DFT results

Ag<sub>2</sub>TiHf (Cmm2)
functional: r2SCAN+SOC
unit cell volume: 144.5 Å³
number of formula units Z: 2

Cu<sub>2</sub>Rh<sub>4</sub>ZrHf<sub>5</sub> (I4/mmm)
functional: PET-MAD-S 1.6 (machine-learned potential)
unit cell volume: 412.9 Å³
number of atoms in the cell: 24